Calculated properties

1. In2(BF4)F (Pnnm, No. 58): r2SCAN magnetic moment 0.00 μB/atom